First-principles data

Q: What does HSE06 give for the H_i defect in gamma-Ba4Ta2O9 (P63/m)?
A: The charge-state transition level (−1/+1) referenced to the VBM is 3.57 eV and the charge-state transition level (−1/+1) under the CBM is 2.02 eV.

Q: What does DD-RSH-CAM give for the O_i defect in celestine (SrSO4) (Pnma)?
A: The charge-state transition level (+1/+2) referenced to the VBM is 1.80 eV, the charge-state transition level (+1/+2) under the CBM is 8.87 eV, the charge-state transition level (0/+1) referenced to the VBM is 3.11 eV, the charge-state transition level (0/+1) under the CBM is 7.57 eV, the charge-state transition level (−2/0) referenced to the VBM is 5.63 eV and the charge-state transition level (−2/0) under the CBM is 5.04 eV.